ScTi3 (space group P63/mmc); r²SCAN; resistivity × MFP, worst axis 17.5 ×10⁻¹⁶ Ω m²; current spin polarisation P 2 %
Pd8ZnSb2 (space group C2/m); r²SCAN; resistivity × MFP, worst axis 16.5 ×10⁻¹⁶ Ω m²
Sr2Cu4AgSb3 (space group P-4m2); r²SCAN; resistivity × MFP, worst axis 52.9 ×10⁻¹⁶ Ω m²
TiNb2Ir5 (space group Pbam); r²SCAN; resistivity × MFP, worst axis 23.4 ×10⁻¹⁶ Ω m²
Y3NiIr (space group C2/m); r²SCAN; resistivity × MFP, worst axis 37.6 ×10⁻¹⁶ Ω m²
CsRh2As2 (space group I4/mmm); r²SCAN; resistivity × MFP, worst axis 160 ×10⁻¹⁶ Ω m²
Sr3Pt7Au2 (space group R-3m); r²SCAN; resistivity × MFP, worst axis 21.5 ×10⁻¹⁶ Ω m²
Mg2Ir2Ge (space group C2/c); r²SCAN; resistivity × MFP, worst axis 116 ×10⁻¹⁶ Ω m²
Ba8PdSn2 (space group C2/m); r²SCAN; resistivity × MFP, worst axis 79.7 ×10⁻¹⁶ Ω m²; current spin polarisation P -10 %
Sc4Pt2In5 (space group P2/m); r²SCAN; resistivity × MFP, worst axis 33.6 ×10⁻¹⁶ Ω m²
Y3Au4In7 (space group C2/m); r²SCAN; resistivity × MFP, worst axis 40.1 ×10⁻¹⁶ Ω m²
Ba2Zn4Ga (space group P21/m); r²SCAN; resistivity × MFP, worst axis 37.2 ×10⁻¹⁶ Ω m²